With r2SCAN, we obtain for B2 TiRu (T/K = 300) a third-order anharmonic force in classically sampled thermal configurations as a percent of the harmonic force of 9, a percent of heat-carrying phonon scattering due to four-phonon processes of 6 and a percentage of lattice thermal conductivity from wave-like tunnelling of 0.00.
With r2SCAN, we obtain for MgB$_2$O$_4$ (Pbcn, orthorhombic) (T/K = 300) a third-order anharmonic force in classically sampled thermal configurations as a percent of the harmonic force of 13, a percent of heat-carrying phonon scattering due to four-phonon processes of 13 and a percentage of lattice thermal conductivity from wave-like tunnelling of 9.
Calculations on La$_4$MnSi$_3$O$_{13}$ (P6$_3$, hexagonal) (T/K = 300) with r2SCAN+U yield a third-order anharmonic force in classically sampled thermal configurations as a percent of the harmonic force of 14, a percent of heat-carrying phonon scattering due to four-phonon processes of 7 and a percentage of lattice thermal conductivity from wave-like tunnelling of 28.
Calculations on Rb$_2$ZrAs$_2$S$_6$ (P-3, trigonal) (T/K = 300) with r2SCAN+rVV10 yield a third-order anharmonic force in classically sampled thermal configurations as a percent of the harmonic force of 20, a percent of heat-carrying phonon scattering due to four-phonon processes of 17 and a percentage of lattice thermal conductivity from wave-like tunnelling of 19.
With r2SCAN, we obtain for CaYRh$_2$Zn (Imm2, orthorhombic) (T/K = 300) a third-order anharmonic force in classically sampled thermal configurations as a percent of the harmonic force of 21, a percent of heat-carrying phonon scattering due to four-phonon processes of 7 and a percentage of lattice thermal conductivity from wave-like tunnelling of 3.
With r2SCAN+rVV10, we obtain for PtSe$_2$O$_5$ (C2/c, monoclinic) (T/K = 600) a third-order anharmonic force in classically sampled thermal configurations as a percent of the harmonic force of 21, a percent of heat-carrying phonon scattering due to four-phonon processes of 19 and a percentage of lattice thermal conductivity from wave-like tunnelling of 14.
With r2SCAN, we obtain for monoclinic Cu2SiS3 (Cc) (at 300 K) a third-order anharmonic force in classically sampled thermal configurations as a percent of the harmonic force of 20, a percent of heat-carrying phonon scattering due to four-phonon processes of 13 and a percentage of lattice thermal conductivity from wave-like tunnelling of 3.
Calculations on NaLi$_2$Sb (Fm-3m, cubic) (T/K = 300) with r2SCAN yield a third-order anharmonic force in classically sampled thermal configurations as a percent of the harmonic force of 21, a percent of heat-carrying phonon scattering due to four-phonon processes of 32 and a percentage of lattice thermal conductivity from wave-like tunnelling of 4.
Calculations on monoclinic LiYO$_2$ (T/K = 600) with r2SCAN yield a third-order anharmonic force in classically sampled thermal configurations as a percent of the harmonic force of 23, a percent of heat-carrying phonon scattering due to four-phonon processes of 9 and a percentage of lattice thermal conductivity from wave-like tunnelling of 20.
Calculations on Ca3MnO4 (C2/m) (at 300 K) with r2SCAN+U yield a third-order anharmonic force in classically sampled thermal configurations as a percent of the harmonic force of 15, a percent of heat-carrying phonon scattering due to four-phonon processes of 15 and a percentage of lattice thermal conductivity from wave-like tunnelling of 9.
Calculations on BiMgRuO$_6$ (P-31c, trigonal) (T/K = 300) with r2SCAN yield a third-order anharmonic force in classically sampled thermal configurations as a percent of the harmonic force of 14, a percent of heat-carrying phonon scattering due to four-phonon processes of 5 and a percentage of lattice thermal conductivity from wave-like tunnelling of 7.
Calculations on Na6BeS4 (P63mc) (at 300 K) with r2SCAN yield a third-order anharmonic force in classically sampled thermal configurations as a percent of the harmonic force of 25, a percent of heat-carrying phonon scattering due to four-phonon processes of 9 and a percentage of lattice thermal conductivity from wave-like tunnelling of 18.
With r2SCAN+rVV10, we obtain for CrGeSe3 (R-3) (at 600 K) a third-order anharmonic force in classically sampled thermal configurations as a percent of the harmonic force of 23, a percent of heat-carrying phonon scattering due to four-phonon processes of 7 and a percentage of lattice thermal conductivity from wave-like tunnelling of 2.
With r2SCAN, we obtain for InHf$_3$F$_{15}$ (R-3c, rhombohedral) (T/K = 300) a third-order anharmonic force in classically sampled thermal configurations as a percent of the harmonic force of 16, a percent of heat-carrying phonon scattering due to four-phonon processes of 16 and a percentage of lattice thermal conductivity from wave-like tunnelling of 26.
With r2SCAN+rVV10, we obtain for OsLa6NaI12 (R-3) (at 300 K) a third-order anharmonic force in classically sampled thermal configurations as a percent of the harmonic force of 22, a percent of heat-carrying phonon scattering due to four-phonon processes of 15 and a percentage of lattice thermal conductivity from wave-like tunnelling of 16.
With r2SCAN+U, we obtain for CoGeRuO$_6$ (P-31c, trigonal) (T/K = 600) a third-order anharmonic force in classically sampled thermal configurations as a percent of the harmonic force of 21, a percent of heat-carrying phonon scattering due to four-phonon processes of 7 and a percentage of lattice thermal conductivity from wave-like tunnelling of 12.
With r2SCAN, we obtain for Cr$_3$Se$_3$S (Cm, monoclinic) (T/K = 600) a third-order anharmonic force in classically sampled thermal configurations as a percent of the harmonic force of 25, a percent of heat-carrying phonon scattering due to four-phonon processes of 8 and a percentage of lattice thermal conductivity from wave-like tunnelling of 7.
Calculations on Li4NCl (R-3m) (at 300 K) with r2SCAN yield a third-order anharmonic force in classically sampled thermal configurations as a percent of the harmonic force of 21, a percent of heat-carrying phonon scattering due to four-phonon processes of 12 and a percentage of lattice thermal conductivity from wave-like tunnelling of 12.
With r2SCAN, we obtain for TaNiGa (F-43m) (at 300 K) a third-order anharmonic force in classically sampled thermal configurations as a percent of the harmonic force of 12, a percent of heat-carrying phonon scattering due to four-phonon processes of 3 and a percentage of lattice thermal conductivity from wave-like tunnelling of 0.00.
Calculations on CaIn$_2$As$_2$ (R-3m, rhombohedral) (T/K = 600) with r2SCAN+rVV10 yield a third-order anharmonic force in classically sampled thermal configurations as a percent of the harmonic force of 29, a percent of heat-carrying phonon scattering due to four-phonon processes of 12 and a percentage of lattice thermal conductivity from wave-like tunnelling of 6.
Calculations on Co$_2$Al$_9$ (P2$_1$/c, monoclinic) (T/K = 300) with r2SCAN yield a third-order anharmonic force in classically sampled thermal configurations as a percent of the harmonic force of 16, a percent of heat-carrying phonon scattering due to four-phonon processes of 5 and a percentage of lattice thermal conductivity from wave-like tunnelling of 10.
With r2SCAN+rVV10, we obtain for CdAlSbTe (R3m, rhombohedral) (T/K = 600) a third-order anharmonic force in classically sampled thermal configurations as a percent of the harmonic force of 28, a percent of heat-carrying phonon scattering due to four-phonon processes of 34 and a percentage of lattice thermal conductivity from wave-like tunnelling of 2.
With r2SCAN, we obtain for BaCa$_2$(CO$_3$)$_2$F$_2$ (Cmcm, orthorhombic) (T/K = 300) a third-order anharmonic force in classically sampled thermal configurations as a percent of the harmonic force of 13, a percent of heat-carrying phonon scattering due to four-phonon processes of 13 and a percentage of lattice thermal conductivity from wave-like tunnelling of 19.
With r2SCAN, we obtain for Sm$_2$Sn$_2$O$_7$ (Fd-3m, cubic) (T/K = 300) a third-order anharmonic force in classically sampled thermal configurations as a percent of the harmonic force of 14, a percent of heat-carrying phonon scattering due to four-phonon processes of 9 and a percentage of lattice thermal conductivity from wave-like tunnelling of 9.